First-principles data

## largely disordered Mo3Sr/a-HfO2, interfacial oxygen 7 nm⁻²
r2SCAN with HSE06 band edges results
remark: a learned potential made the glass; doubtful
Schottky barrier Φ_p: 4.386 eV

## crystalline Ta3WC4/a-HfO2
r2SCAN with HSE06 band edges results
remark: a learned potential made the glass; doubtful
Schottky barrier Φ_p: 3.96 eV